Calculated properties

Formula & Space group & Method & Result \\
\hline
Ru$_2$Pt & I4/mmm & WC & unit cell volume (6 atoms) 84.09 Å³ \\
MnS (manganous sulfide) & Cmc2$_1$ & r2SCANh & unit cell volume 175.1 Å³; number of formula units Z 4 \\